DFT results

r2SCAN+SOC predicts that ThGa2 (P6/mmm) (remark: The undoped crystal's own electrons and holes change the coefficient by 10 μV/K or more up to 10²¹ per cm³ at 300 K, up to 10²¹ at 600 K and up to 10²¹ at 900 K, and the second set's often at heavier doping and lower temperature too. Those values, of which some even have their sign reversed, hang on the overlap, and on giving electrons and holes the same relaxation time. r2SCAN can close a real gap) has a undoped conductivity over relaxation time (300 K) of 140 ×10¹⁸ per Ω m s, a undoped conductivity over relaxation time (600 K) of 140 ×10¹⁸ per Ω m s and a undoped conductivity over relaxation time (900 K) of 150 ×10¹⁸ per Ω m s. r2SCAN+SOC gives Cu1 Hg2 In1 S4 (Pmn2₁, No. 31) (remark: The undoped crystal's own electrons and holes change the coefficient by 10 μV/K or more up to 10¹⁹ per cm³ at 300 K, up to 10²⁰ at 600 K and up to 10²⁰ at 900 K, and the second set's often at heavier doping and lower temperature too. Those values, of which some even have their sign reversed, hang on the gap, and on giving electrons and holes the same relaxation time. r2SCAN usually makes a gap too narrow. HSE06 gives these bands a gap of 0.73 eV) a undoped conductivity over relaxation time (c, 300 K) of 0.49 ×10¹⁸ per Ω m s, a undoped conductivity over relaxation time (c, 600 K) of 1.7 ×10¹⁸ per Ω m s and a undoped conductivity over relaxation time (c, 900 K) of 3.4 ×10¹⁸ per Ω m s. r2SCAN+SOC predicts that Cd3 Se1 Te2 (Cc, No. 9) (remark: The undoped crystal's own electrons and holes change the coefficient by 10 μV/K or more up to 10¹⁸ per cm³ at 900 K, and the second set's often at heavier doping and lower temperature too. Those values hang on the gap, and on giving electrons and holes the same relaxation time. r2SCAN usually makes a gap too narrow. HSE06 gives these bands a gap of 1.23 eV) has a undoped conductivity over relaxation time (best conducting, 600 K) of 0.00063 ×10¹⁸ per Ω m s, a undoped conductivity over relaxation time (best conducting, 900 K) of 0.021 ×10¹⁸ per Ω m s, a undoped conductivity over relaxation time (second, 600 K) of 0.00061 ×10¹⁸ per Ω m s, a undoped conductivity over relaxation time (second, 900 K) of 0.020 ×10¹⁸ per Ω m s, a undoped conductivity over relaxation time (third, 600 K) of 0.00061 ×10¹⁸ per Ω m s and a undoped conductivity over relaxation time (third, 900 K) of 0.020 ×10¹⁸ per Ω m s. r2SCAN+SOC predicts that wurtzite indium monoantimonide (remark: The undoped crystal's own electrons and holes change the coefficient by 10 μV/K or more up to 10¹⁹ per cm³ at 300 K, up to 10¹⁹ at 600 K and up to 10¹⁹ at 900 K, and the second set's often at heavier doping and lower temperature too. Those values, of which some even have their sign reversed, hang on the gap, and on giving electrons and holes the same relaxation time. r2SCAN can close a real gap. HSE06 gives these bands a gap of 0.12 eV) has a undoped conductivity over relaxation time (300 K) of 0.31 ×10¹⁸ per Ω m s, a undoped conductivity over relaxation time (600 K) of 0.89 ×10¹⁸ per Ω m s and a undoped conductivity over relaxation time (900 K) of 1.7 ×10¹⁸ per Ω m s. r2SCAN+SOC predicts that SnTeSe4 (P2/m) (remark: The undoped crystal's own electrons and holes change the coefficient by 10 μV/K or more up to 10²⁰ per cm³ at 300 K, up to 10²⁰ at 600 K and up to 10²¹ at 900 K, and the second set's often at heavier doping and lower temperature too. Those values hang on the overlap, and on giving electrons and holes the same relaxation time. r2SCAN can close a real gap. HSE06 gives these bands a gap of 0.22 eV) has a undoped conductivity over relaxation time (third, 300 K) of 2.0 ×10¹⁸ per Ω m s, a undoped conductivity over relaxation time (third, 600 K) of 4.7 ×10¹⁸ per Ω m s and a undoped conductivity over relaxation time (third, 900 K) of 8.1 ×10¹⁸ per Ω m s. HSE06+SOC gives Cd2 P1 Sb3 Sn2 (C2, No. 5) a undoped conductivity over relaxation time (best conducting, 300 K) of 0.0055 ×10¹⁸ per Ω m s, a undoped conductivity over relaxation time (best conducting, 600 K) of 0.19 ×10¹⁸ per Ω m s, a undoped conductivity over relaxation time (best conducting, 900 K) of 0.74 ×10¹⁸ per Ω m s, a undoped conductivity over relaxation time (second, 300 K) of 0.0041 ×10¹⁸ per Ω m s, a undoped conductivity over relaxation time (second, 600 K) of 0.14 ×10¹⁸ per Ω m s and a undoped conductivity over relaxation time (second, 900 K) of 0.56 ×10¹⁸ per Ω m s. HSE06+SOC predicts that BaSi7P10 (P1) has a undoped conductivity over relaxation time (900 K) of 0.0021 ×10¹⁸ per Ω m s. r2SCAN+SOC predicts that Ba1 N2 V1 (Cmce, No. 64) (remark: The undoped crystal's own electrons and holes change the coefficient by 10 μV/K or more up to 10¹⁸ per cm³ at 300 K, up to 10²⁰ at 600 K and up to 10²¹ at 900 K, and the second set's often at heavier doping and lower temperature too. Those values, of which some even have their sign reversed, hang on the gap, and on giving electrons and holes the same relaxation time. r2SCAN usually makes a gap too narrow) has a undoped conductivity over relaxation time (300 K) of 0.0076 ×10¹⁸ per Ω m s, a undoped conductivity over relaxation time (600 K) of 0.43 ×10¹⁸ per Ω m s and a undoped conductivity over relaxation time (900 K) of 1.9 ×10¹⁸ per Ω m s. r2SCAN+SOC gives YGaI (P-3m1) (remark: The undoped crystal's own electrons and holes change the coefficient by 10 μV/K or more up to 10²¹ per cm³ at 300 K, up to 10²¹ at 600 K and up to 10²¹ at 900 K, and the second set's often at heavier doping and lower temperature too. Those values, of which some even have their sign reversed, hang on the overlap, and on giving electrons and holes the same relaxation time. r2SCAN can close a real gap. HSE06 gives these bands no gap) a undoped conductivity over relaxation time (a, 300 K) of 43 ×10¹⁸ per Ω m s, a undoped conductivity over relaxation time (a, 600 K) of 48 ×10¹⁸ per Ω m s, a undoped conductivity over relaxation time (a, 900 K) of 54 ×10¹⁸ per Ω m s, a undoped conductivity over relaxation time (c, 300 K) of 10 ×10¹⁸ per Ω m s, a undoped conductivity over relaxation time (c, 600 K) of 8.3 ×10¹⁸ per Ω m s and a undoped conductivity over relaxation time (c, 900 K) of 6.8 ×10¹⁸ per Ω m s. r2SCAN+SOC gives zinc telluride (Cmcm, No. 63) (remark: The undoped crystal's own electrons and holes change the coefficient by 10 μV/K or more up to 10²¹ per cm³ at 300 K, up to 10²¹ at 600 K and up to 10²¹ at 900 K, and the second set's often at heavier doping and lower temperature too. Those values hang on the overlap, and on giving electrons and holes the same relaxation time. r2SCAN can close a real gap) a undoped conductivity over relaxation time (300 K) of 280 ×10¹⁸ per Ω m s, a undoped conductivity over relaxation time (600 K) of 280 ×10¹⁸ per Ω m s and a undoped conductivity over relaxation time (900 K) of 280 ×10¹⁸ per Ω m s. HSE06+SOC predicts that Ge3 Se2 Te1 (P3m1, No. 156) has a undoped conductivity over relaxation time (300 K) of 9.3e-05 ×10¹⁸ per Ω m s, a undoped conductivity over relaxation time (600 K) of 0.048 ×10¹⁸ per Ω m s and a undoped conductivity over relaxation time (900 K) of 0.50 ×10¹⁸ per Ω m s. r2SCAN+SOC gives Ge1 Mg4 Si1 (P4/mmm, No. 123) (remark: The undoped crystal's own electrons and holes change the coefficient by 10 μV/K or more up to 10¹⁹ per cm³ at 600 K and up to 10²⁰ at 900 K, and the second set's often at heavier doping and lower temperature too. Those values hang on the gap, and on giving electrons and holes the same relaxation time. r2SCAN usually makes a gap too narrow. HSE06 gives these bands a gap of 0.39 eV) a undoped conductivity over relaxation time (300 K) of 0.0055 ×10¹⁸ per Ω m s, a undoped conductivity over relaxation time (600 K) of 0.31 ×10¹⁸ per Ω m s and a undoped conductivity over relaxation time (900 K) of 1.6 ×10¹⁸ per Ω m s. HSE06+SOC predicts that ottemannite ditin trisulfide has a undoped conductivity over relaxation time (600 K) of 8.9e-05 ×10¹⁸ per Ω m s and a undoped conductivity over relaxation time (900 K) of 0.0079 ×10¹⁸ per Ω m s. r2SCAN+SOC gives Sr2Zn2O2TeS (P3m1) (remark: The undoped crystal's own electrons and holes change the coefficient by 10 μV/K or more up to 10¹⁸ per cm³ at 900 K, and the second set's often at heavier doping and lower temperature too. Those values hang on the gap, and on giving electrons and holes the same relaxation time. r2SCAN usually makes a gap too narrow. HSE06 gives these bands a gap of 1.30 eV) a undoped conductivity over relaxation time (a, 600 K) of 0.0013 ×10¹⁸ per Ω m s, a undoped conductivity over relaxation time (a, 900 K) of 0.034 ×10¹⁸ per Ω m s, a undoped conductivity over relaxation time (c, 600 K) of 0.00017 ×10¹⁸ per Ω m s and a undoped conductivity over relaxation time (c, 900 K) of 0.0037 ×10¹⁸ per Ω m s. HSE06+SOC predicts that Al5 W1 (P6₃22, No. 182) has a undoped conductivity over relaxation time (a, 300 K) of 390 ×10¹⁸ per Ω m s, a undoped conductivity over relaxation time (a, 600 K) of 390 ×10¹⁸ per Ω m s, a undoped conductivity over relaxation time (a, 900 K) of 390 ×10¹⁸ per Ω m s, a undoped conductivity over relaxation time (c, 300 K) of 320 ×10¹⁸ per Ω m s, a undoped conductivity over relaxation time (c, 600 K) of 320 ×10¹⁸ per Ω m s and a undoped conductivity over relaxation time (c, 900 K) of 320 ×10¹⁸ per Ω m s. r2SCAN+SOC predicts that TlP5 (Pmc21) (remark: The undoped crystal's own electrons and holes change the coefficient by 10 μV/K or more up to 10¹⁸ per cm³ at 900 K, and the second set's often at heavier doping and lower temperature too. Those values hang on the gap, and on giving electrons and holes the same relaxation time. r2SCAN usually makes a gap too narrow. HSE06 gives these bands a gap of 1.67 eV) has a undoped conductivity over relaxation time (900 K) of 0.0027 ×10¹⁸ per Ω m s. HSE06+SOC gives Ge4 S3 Se1 (Pm, No. 6) a undoped conductivity over relaxation time (best conducting, 600 K) of 0.00063 ×10¹⁸ per Ω m s, a undoped conductivity over relaxation time (best conducting, 900 K) of 0.036 ×10¹⁸ per Ω m s, a undoped conductivity over relaxation time (second, 600 K) of 0.00036 ×10¹⁸ per Ω m s, a undoped conductivity over relaxation time (second, 900 K) of 0.019 ×10¹⁸ per Ω m s, a undoped conductivity over relaxation time (third, 600 K) of 2e-05 ×10¹⁸ per Ω m s and a undoped conductivity over relaxation time (third, 900 K) of 0.0013 ×10¹⁸ per Ω m s. r2SCAN+SOC predicts that Al2 Os1 (I4/mmm, No. 139) (remark: The undoped crystal's own electrons and holes change the coefficient by 10 μV/K or more up to 10¹⁸ per cm³ at 600 K and up to 10¹⁹ at 900 K, and the second set's often at heavier doping and lower temperature too. Those values hang on the gap, and on giving electrons and holes the same relaxation time. HSE06 gives these bands a gap of 1.05 eV) has a undoped conductivity over relaxation time (a, 300 K) of 0.00014 ×10¹⁸ per Ω m s, a undoped conductivity over relaxation time (a, 600 K) of 0.061 ×10¹⁸ per Ω m s, a undoped conductivity over relaxation time (a, 900 K) of 0.62 ×10¹⁸ per Ω m s, a undoped conductivity over relaxation time (c, 300 K) of 0.00029 ×10¹⁸ per Ω m s, a undoped conductivity over relaxation time (c, 600 K) of 0.13 ×10¹⁸ per Ω m s and a undoped conductivity over relaxation time (c, 900 K) of 1.3 ×10¹⁸ per Ω m s. r2SCAN+SOC gives Ag1 Ge1 P3 Si1 (Cm, No. 8) (remark: The undoped crystal's own electrons and holes change the coefficient by 10 μV/K or more up to 10²⁰ per cm³ at 300 K, up to 10²⁰ at 600 K and up to 10²⁰ at 900 K, and the second set's often at heavier doping and lower temperature too. Those values, of which some even have their sign reversed, hang on the overlap, and on giving electrons and holes the same relaxation time. r2SCAN can close a real gap. HSE06 gives these bands a gap of 0.31 eV) a undoped conductivity over relaxation time (best conducting, 300 K) of 11 ×10¹⁸ per Ω m s, a undoped conductivity over relaxation time (best conducting, 600 K) of 22 ×10¹⁸ per Ω m s, a undoped conductivity over relaxation time (best conducting, 900 K) of 38 ×10¹⁸ per Ω m s, a undoped conductivity over relaxation time (second, 300 K) of 2.8 ×10¹⁸ per Ω m s, a undoped conductivity over relaxation time (second, 600 K) of 4.3 ×10¹⁸ per Ω m s and a undoped conductivity over relaxation time (second, 900 K) of 5.9 ×10¹⁸ per Ω m s. r2SCAN+SOC predicts that Sb4SiTe7 (P-3m1) (remark: The undoped crystal's own electrons and holes change the coefficient by 10 μV/K or more up to 10¹⁸ per cm³ at 300 K, up to 10¹⁹ at 600 K and up to 10²⁰ at 900 K, and the second set's often at heavier doping and lower temperature too. Those values hang on the gap, and on giving electrons and holes the same relaxation time. r2SCAN usually makes a gap too narrow. HSE06 gives these bands a gap of 0.08 eV) has a undoped conductivity over relaxation time (a, 300 K) of 0.69 ×10¹⁸ per Ω m s and a undoped conductivity over relaxation time (a, 600 K) of 2.8 ×10¹⁸ per Ω m s. HSE06+SOC predicts that LiSrSb (Pnma) has a undoped conductivity over relaxation time (600 K) of 0.00020 ×10¹⁸ per Ω m s and a undoped conductivity over relaxation time (900 K) of 0.010 ×10¹⁸ per Ω m s. r2SCAN+SOC predicts that AlB2-type hafnium diboride (P6/mmm, No. 191) (remark: The undoped crystal's own electrons and holes change the coefficient by 10 μV/K or more up to 10²¹ per cm³ at 300 K, up to 10²¹ at 600 K and up to 10²¹ at 900 K, and the second set's often at heavier doping and lower temperature too. Those values, of which some even have their sign reversed, hang on the overlap, and on giving electrons and holes the same relaxation time. r2SCAN can close a real gap. HSE06 gives these bands no gap) has a undoped conductivity over relaxation time (300 K) of 440 ×10¹⁸ per Ω m s, a undoped conductivity over relaxation time (600 K) of 440 ×10¹⁸ per Ω m s and a undoped conductivity over relaxation time (900 K) of 430 ×10¹⁸ per Ω m s. r2SCAN+SOC predicts that Ge3 S4 Sn1 (Pm, No. 6) (remark: The undoped crystal's own electrons and holes change the coefficient by 10 μV/K or more up to 10¹⁸ per cm³ at 900 K, and the second set's often at heavier doping and lower temperature too. Those values hang on the gap, and on giving electrons and holes the same relaxation time. r2SCAN usually makes a gap too narrow. HSE06 gives these bands a gap of 1.45 eV) has a undoped conductivity over relaxation time (600 K) of 7.2e-05 ×10¹⁸ per Ω m s and a undoped conductivity over relaxation time (900 K) of 0.0073 ×10¹⁸ per Ω m s. r2SCAN+SOC predicts that As4 Ge1 Se7 (P3̄m1, No. 164) (remark: The undoped crystal's own electrons and holes change the coefficient by 10 μV/K or more up to 10¹⁹ per cm³ at 600 K and up to 10²⁰ at 900 K, and the second set's often at heavier doping and lower temperature too. Those values, of which some even have their sign reversed, hang on the gap, and on giving electrons and holes the same relaxation time. r2SCAN usually makes a gap too narrow. HSE06 gives these bands a gap of 0.66 eV) has a undoped conductivity over relaxation time (a, 300 K) of 0.00052 ×10¹⁸ per Ω m s, a undoped conductivity over relaxation time (a, 600 K) of 0.11 ×10¹⁸ per Ω m s and a undoped conductivity over relaxation time (a, 900 K) of 0.81 ×10¹⁸ per Ω m s.